First-principles data

Ca2 Ir1 Mg1 O6 [C2/m]; r²SCAN shifted to the HSE06 gap; n at 589 nm along the indicatrix axis 25° from the crystallographic c axis 3.04; index of refraction at 51° to the a-axis for a wavelength of 589 nm 3.22; real part of the refractive index at 589 nm with the electric field 24° off the b axis 3.60
F12 P2 Ra1 [P1]; r²SCAN+rVV10; layer exfoliation energy 9.3 meV Å⁻²; E_exf per atom 15 meV per atom; vacuum level difference between the two sides of the monolayer 0.03 eV; overall nucleus-to-nucleus thickness of the 2D sheet 7.09 angstrom
C1 Cu1 O5 Sr2 [I-42m]; DFT (r2SCAN); calculated direct gap Eg^dir 1.13 eV
Ga2 Ge1 Li2 S6 [Fdd2]; r²SCAN shifted to the HSE06 gap; E_onset (direct absorption, α = 1/μm) 3.91 eV; calculated excess of the optical onset over the energy gap 0.17 eV; E_onset (direct absorption, α = 10/μm) 4.22 eV; direct absorption coefficient at 589 nm 0.00 per μm; limiting efficiency of a 0.5-micrometre-thick solar cell based on the direct absorption spectrum 0.1 %
Ba3 Sn1 Te4 [P4/mmm]; r²SCAN+rVV10; barycentre of the filled part of the Te 5s band referenced to the valence band edge Ev -9.84 eV; tellurium 5p occupation number per atom 5.2; barycentre of the filled part of the Te 5p band referenced to the valence band edge Ev -1.41 eV
Al3 Hf2 Rh1 [P6₃/mmc]; DFT (r2SCAN); shear modulus μ 95.1 GPa; elastic modulus 236 GPa; Poisson's ratio 0.24; mass density 8.98 g/cm³; K 150 GPa; A^U 0.06
Hf2 Pd9 Pt3 Sc2 [Fmm2]; r²SCAN-L (remark: doubtful: it includes the strain energy of another functional's geometry); configurational energy (I4/mmm ordering taken as zero) 2.585 meV per atom
Ca2 Ni3 Rh1 Si4 [P-4m2]; DFT (r2SCAN); 450 nm reflectance 44 %; 550 nm reflectance 56 %; 633 nm reflectance 59 %; 650 nm reflectance 61 %
Cu1 Hf1 Zr4 [P4/mmm]; PET-OMAD-S (machine-learned potential); softest optical mode frequency at q = 0 (negative if unstable) 62.19 1/cm
C₁₅H₁₁BrO [P-1]; r²SCAN+rVV10; average atomic basin volume of carbon from Bader analysis 10.7 Å^3; average atomic basin volume of hydrogen from Bader analysis 6.2 Å^3; average atomic basin volume of oxygen from Bader analysis 17.9 Å^3; average atomic basin volume of bromine from Bader analysis 35.4 Å^3
Gd2 O15 W4 [P2₁/c]; r²SCAN+U; mass density 6.24 g/cm³; energy above the lowest-energy combination of other phases 28 meV per atom
(110)-oriented silver hexafluorotantalate surface [P4₂/mcm]; r²SCAN+rVV10; γ_surf 0.31 J/m2
Cmc21 K2Se3(010) on P4/nmm SnO(001); r²SCAN+rVV10; work per unit area to separate the interface into two free surfaces 0.26 J/m2; shortest interatomic distance across the interface 3.73 angstrom; interface dipole Δ -0.81 eV
Ga2 Se2 Te1 [I4₁md], Ni_Ga, 1 in 16; hybrid DFT (HSE06) (remark: doubtful); calculated largest eigenvalue gap in the neighborhood of the Fermi level 1.352 eV
B2 InY [Pm-3m]; optB88-vdW; K0 60 GPa
Al3 Cu1 Pd2 Y3 [P-62m]; DFT (r2SCAN); principal EFG component Vzz at the Y site -2.60 ×10²¹ V/m²; electric field gradient asymmetry η at the yttrium nucleus 0.37; principal EFG component Vzz at the Pd site 12.5 ×10²¹ V/m²; electric field gradient asymmetry η at the palladium nucleus 0.00; absolute value of the nuclear quadrupole coupling constant of palladium 199 MHz; highest-frequency Pd NQR line 59.7 MHz
Ga6 In1 Zn2 [P4/mmm]; DFT (r2SCAN); absolute value of the nuclear quadrupole coupling constant of indium 118 MHz; highest-frequency In NQR line 19.7 MHz
monolayer α-In2Se3 (tetrahedral In down) on Pt(110); r²SCAN+rVV10 with HSE06 band edges (remark: the sheet didn't stay whole; this method failed a lab check: a barrier's change between two contacts, against spectra); n-type Schottky barrier height 0.114 eV; p-type Schottky barrier height 1.42 eV
Ca1 Ge4 O9 [C2]; DFT (r2SCAN); first-neighbor distance r(Ge–O) 1.74 angstrom; first-neighbor distance r(Ca–O) 2.39 angstrom
F5 In1 Zr1 [C2/c]; DFT (r2SCAN) (remark: has imaginary modes; without LO-TO splitting); top zone-centre optical mode 609 1/cm
S1 Sb2 Se2 [R-3m]; r²SCAN+rVV10; lattice vibrational free energy at 50 K 21 meV per atom; lattice vibrational free energy at 100 K 14 meV per atom; lattice vibrational free energy at 200 K -13 meV per atom; lattice vibrational free energy at 298 K -52 meV per atom; lattice vibrational free energy at 600 K -214 meV per atom; lattice vibrational free energy at 1000 K -490 meV per atom
Ag5 Mg2 Zn1 [Pbam]; DFT (r2SCAN); imaginary part of the dielectric constant due to interband transitions at 3 eV 6.4; imaginary part of the dielectric constant due to interband transitions at 5 eV 3.0
Ca6 Ge2 O1 [Fm-3m]; SevenNet-l3i5 (machine-learned potential); softest optical mode frequency at q = 0 (negative if unstable) -90.64 1/cm
Sb2 Si2 Ti5 [Cmce]; DFT (r2SCAN); plasma energy ħω_p 1.75 eV; Fermi velocity vF (rms) 1.83 ×10⁵ m/s; product of resistivity and mean free path 32.4 ×10⁻¹⁶ Ω m²; minimum unscreened plasma frequency 1.64 eV; largest principal plasma frequency 1.81 eV; product of bulk resistivity and mean free path (ρ0λ) along the optimal axis 29.5 ×10⁻¹⁶ Ω m²
amorphous tantalum silicon oxide (Ta₀.₉Si₀.₁O₂.₄₅); r²SCAN+rVV10 (remark: a learned potential made the glass); ρ 6.89 g/cm³
Rb2NaAsO4 [P21/m]; DFT (r2SCAN); energy above hull (E_hull) 0.0 meV per atom; atomisation energy per atom 3.98 eV per atom; mass density 3.96 g/cm³
ordered Mg₀.₂₅Zn₀.₇₅Se [P-43m]; an optimally tuned hybrid with spin-orbit coupling; calculated E_gap 3.17 eV
KSn2I5 [Fmmm], Al substituting for Sn, 1 in 8; DFT-PBEsol; ΔE_sub 0.96 eV
Sr3SbN [P63/mmc]; r²SCAN+rVV10; principal EFG component Vzz at the Sr site 5.90 ×10²¹ V/m²; electric field gradient asymmetry η at the strontium nucleus 0.27; absolute value of the nuclear quadrupole coupling constant of strontium 43.5 MHz; highest-frequency Sr NQR line 7.21 MHz; principal EFG component Vzz at the Sb site 7.17 ×10²¹ V/m²; electric field gradient asymmetry η at the antimony nucleus 0.00
Bi2 Ca4 O9 [P-3c1], temperature: 300, grain: 20, mass of: Ca, mass: 24.3; Boltzmann equation in r²SCAN, with Ca's mass set to 24.3; κl,avg (300 K, BTE, r2SCAN, mass of one element modified) 6.00 W/(m·K); largest principal value of the r2SCAN BTE lattice thermal conductivity tensor at room temperature with the mass of one element artificially altered 6.31 W/(m·K); r2SCAN BTE phonon thermal conductivity κph in the direction of poorest heat conduction at room temperature, with one element assigned a different mass 5.40 W/(m·K); ratio of maximum to minimum directional lattice thermal conductivity at room temperature from the Boltzmann transport equation with r2SCAN and an altered atomic mass for one element 1.17; isotopically pure average lattice thermal conductivity at room temperature (r2SCAN, BTE, one element's mass changed) 6.05 W/(m·K); average frequency-normalised phonon broadening at room temperature from Boltzmann transport in r2SCAN with a modified mass for one element 1.76 %
La2 S1 Se2 [Cmc2₁]; r²SCAN and r²SCAN+rVV10; largest electro-optic tensor element rij 3.39 pm/V; maximum electro-optic figure of merit n³r 65.2 pm/V; largest electro-optic n³r normalised to the permittivity along the field 3.71 pm/V
VAgAl2 [P4/mmm]; DFT (r2SCAN); lightness in the CIE L*a*b* color space 76; a* value 3; CIELAB b* (+ yellow, − blue) 2; C* 3